SrCaCd4Sb4 (space group No. 12) | r2SCAN+rVV10 | cell volume: 586.9 Å³ | number of atoms in the cell: 20
Li2HfZn3 (space group P4/mmm) | DFT-HSE06 | cell volume: 95.82 Å³ | number of atoms in the cell: 6
CdSb2PbO6 (space group No. 146) | SevenNet-l3i5 (machine-learned potential) | cell volume (hexagonal axes, 30 atoms): 504.3 Å³
MgSnMoO6 (space group No. 102) | DFT-r2SCAN | cell volume (18 atoms): 204.3 Å³ | volume per atom: 11.35 Å³
CaTaN2 (space group No. 166) | DFT-PBEsol | cell volume (hexagonal axes, Z = 3): 141.5 Å³
TlSr3Fe4O12 (space group No. 38) | r2SCAN+U | cell volume (40 atoms): 486.4 Å³
K2NaCl3 (space group No. 139) | vdW-DF-cx | cell volume (12 atoms): 345.7 Å³
CaAu3 (space group I4/mmm) | DFT-r2SCAN | cell volume: 158.6 Å³ | number of atoms in the cell: 8
BaSnO2S (space group No. 123) | MACE-MPA-0 (machine-learned potential) | cell volume: 92.78 Å³ | number of formula units Z: 1
AgAlO2 (space group No. 156) | MACE-MPA-0 (machine-learned potential) | cell volume (Z = 1): 51.35 Å³
NaCuIn2S4 (space group No. 121) | DFT-PBEsol | cell volume (16 atoms): 372.5 Å³
HfZrPd2Cu2In2 (space group No. 115) | DFT-PBEsol | cell volume: 133.1 Å³ | number of formula units Z: 1 | volume per atom: 16.63 Å³